{"compound": "Co8AlSi4", "space_group": "R-3m, #166", "system": "u: 6.9, double counting: fixed, bands: pbesol, kelvin: 600", "method": "PBEsol+DMFT at 600 K with U = 6.9 eV and a fixed double counting", "magnetic-ion character at the poorer band edge in DMFT, set to 0 if gapless or if a wide band determines the gap [%]": 0.00}
{"compound": "film of SiO2(001) (I-42d) on orthorhombic SiS2(110)", "method": "r2SCAN+rVV10", "shortest nearest-neighbor distance across the interface [Å]": 1.61}
{"compound": "La2Zn2O5", "space_group": "Pnma, #62", "system": "vacancy on the O sublattice (V_O), Wyckoff 8d, x = 0.21, y = 0.52, z = 0.29, optimal growth conditions for forming this defect", "method": "r2SCAN with HSE06 band edges", "remark": "further charges may be stable", "defect formation energy with EF halfway between the VBM and CBM [eV]": 1.14}
{"compound": "C6H2Al2Cl2O4", "space_group": "P-1, #2", "method": "DD-r2SCANH", "theoretical minimum direct band gap [eV]": 4.847}
{"compound": "CaIrO3", "space_group": "Pnma", "method": "DFT-r2SCAN", "RMS atomic displacement (Ca, a axis, 298 K) [Å]": 0.073, "RMS atomic displacement (Ca, b axis, 298 K) [Å]": 0.083, "root mean square atomic displacement (Ca, ∥ c, 298 K) [Å]": 0.081, "RMS atomic displacement (Ir, a axis, 298 K) [Å]": 0.052, "RMS atomic displacement (Ir, b axis, 298 K) [Å]": 0.052, "root mean square atomic displacement (Ir, ∥ c, 298 K) [Å]": 0.055}
{"compound": "ZnTa2N4", "space_group": "Fd-3m, #227", "system": "electrons", "method": "r2SCAN with spin–orbit coupling", "remark": "The undoped crystal's own electrons and holes change the coefficient by 10 μV/K or more up to 10¹⁸ per cm³ at 600 K and up to 10¹⁹ at 900 K, and the second set's often at heavier doping and lower temperature too. Those values hang on the gap, and on giving electrons and holes the same relaxation time. r2SCAN usually makes a gap too narrow. HSE06 gives these bands a gap of 1.10 eV", "Seebeck coefficient α for a doping density of 1e+18/cm³ at 900 K [uV/K]": -227, "Seebeck coefficient α for a doping density of 1e+19/cm³ at 900 K [uV/K]": -305, "Seebeck coefficient α for a doping density of 1e+20/cm³ at 900 K [uV/K]": -154}
{"compound": "PtCu2Al", "space_group": "I-4m2, #119", "method": "DFT-PBEsol", "density of states within about 0.4 eV of the Fermi energy [states/eV per atom]": 0.342}
{"compound": "tetragonal CdGeAs2(110) on tetragonal BaS3(100), coincidence cell 2", "method": "r2SCAN+rVV10 with HSE06 band edges", "valence-band edge of the film above that of the substrate [eV]": 0.962, "conduction-band edge of the film above that of the substrate [eV]": -1.04}
{"compound": "InGaP2", "space_group": "R3m, #160", "system": "same cell size and shape as InGaAs2", "method": "DFT-r2SCAN", "frequency of the lowest Γ-point optical mode (negative values denote imaginary frequencies) [1/cm]": 52.38}
{"compound": "Ba2CaMgC4O12", "space_group": "Pm", "method": "DFT-r2SCAN", "frequency of the lowest Γ-point optical mode (negative values denote imaginary frequencies) [1/cm]": -39.32, "one-third of the trace of the high-frequency dielectric tensor": 2.730, "polarization-averaged long-wavelength refractive index": 1.652}
{"compound": "KCuUS4", "space_group": "P-1, #2", "method": "DFT-r2SCAN", "mean atomic volume [Å3/atom]": 23.3}
{"compound": "beta-Ga2O3", "system": "F–H complex (F_O–H_i)", "method": "PBE0", "(2+/0) level relative to the valence band maximum [eV]": 4.23}
{"compound": "ZrNb3C4", "space_group": "R-3m, #166", "method": "DFT-r2SCAN", "plasma energy ħω_p along a [eV]": 5.7, "ħω_p,c [eV]": 5.4}
{"compound": "Ti5GeSb3", "space_group": "P6_3/mcm, #193", "method": "DFT-r2SCAN", "formation energy per atom [eV per atom]": -0.63}
{"compound": "CuMoO4-III", "system": "Cu-site Se (Se_Cu), site fraction 1/4", "method": "DFT-r2SCAN", "remark": "not the ground state", "unit-cell parameter a [Å]": 4.651, "b-axis length [Å]": 4.918, "length of lattice vector c [Å]": 5.984, "average bond length at the dopant site (4 nearest neighbors) [Å]": 1.933, "relative change in mean atomic volume [%]": 2.442}
{"compound": "Au3Bi2Sb", "space_group": "Cmcm, #63", "method": "r2SCAN+rVV10", "average partial charge on gold by Bader partitioning [e]": -0.51, "average partial charge on bismuth by Bader partitioning [e]": 0.52, "average partial charge on antimony by Bader partitioning [e]": 0.49}
{"compound": "Zr4CTe5", "space_group": "C2/m, #12", "method": "r2SCAN+rVV10", "Zr 4d orbital occupancy per atom": 3.0, "C 2p orbital occupancy per atom": 3.4, "C 2p-band center vs. EF (occupied states) [eV]": -3.15, "Te 5s orbital occupancy per atom": 1.8, "Te 5s-band center vs. EF (occupied states) [eV]": -11.09, "Te 5p orbital occupancy per atom": 4.3}
{"compound": "MnNi5Zn4", "space_group": "P4/mmm, #123", "method": "DFT-r2SCAN", "unscreened intraband plasma energy [eV]": 5.62, "minimum unscreened plasma energy over polarizations [eV]": 5.15, "ħω of the lowest plasmon [eV]": 14.03, "−Re(ε)/Im(ε) at a wavelength of 633 nm": 0.44, "fraction of incident sunlight absorbed by an opaque specimen [%]": 37, "visible light transmission (VLT) through a 10 nm film [%]": 33}
{"compound": "ZrPt5Ga", "space_group": "P4/mmm", "method": "DFT-r2SCAN", "avg. Im ε_inter for λ from 800 to 2500 nm": 12}
{"compound": "Sc2Ni9In", "space_group": "R-3m, #166", "method": "DFT-r2SCAN", "Sc 3d partial density of states at the Fermi level per eV per Sc atom": 0.34, "Ni 3d partial density of states at the Fermi level per eV per Ni atom": 0.84, "In 5s partial density of states at the Fermi level per eV per In atom": 0.086, "In 5p partial density of states at the Fermi level per eV per In atom": 0.34}
{"compound": "SrGa2(P2O7)2", "space_group": "P-1, #2", "system": "electrons", "method": "HSE06 with spin–orbit coupling", "Seebeck coefficient α for a doping density of 1e+18/cm³ at 900 K [uV/K]": -548, "Seebeck coefficient α for a doping density of 1e+19/cm³ at 900 K [uV/K]": -351, "Seebeck coefficient α for a doping density of 1e+20/cm³ at 900 K [uV/K]": -167}
{"compound": "Fe3Co", "space_group": "P4/nmm, #129", "method": "DFT-r2SCAN", "remark": "metallic, and in good metals electrons carry most of the heat", "longitudinal wave speed cL [km/s]": 6.12, "transverse acoustic velocity [km/s]": 3.28, "mean acoustic wave velocity [km/s]": 3.66, "Debye temperature θD [K]": 483, "minimum lattice thermal conductivity [W/mK]": 1.4}
{"compound": "Ba3Pb2(BO3)3Br", "space_group": "C222_1, #20", "method": "DFT-r2SCAN", "theoretical smallest direct band-gap energy Eg,dir [eV]": 3.74, "theoretical band gap including spin-orbit coupling [eV]": 3.15}
{"compound": "film of tetragonal In(101) on orthorhombic Cu3Sn(100)", "method": "r2SCAN+rVV10", "work of separation [J m-2]": 1.42, "shortest nearest-neighbor distance across the interface [Å]": 2.70, "contact potential difference [eV]": -0.90}